compound & space group & functional & result \\
\hline
orthorhombic ZnAs & - & BLYP & unit-cell volume (Z = 8) 347.8 Å³ \\
8H-ZnS & P63mc, hexagonal & PBE & conventional cell volume (16 atoms) 323.0 Å³ \\
BaAg2Ga & R-3m & r2SCAN & unit-cell volume (hexagonal axes, 12 atoms) 318.7 Å³ \\
K2LiCoH6 & R-3m & r²SCAN+rVV10 & unit cell volume (hexagonal axes, 60 atoms) 669.0 Å³; volume per atom 11.15 Å³ \\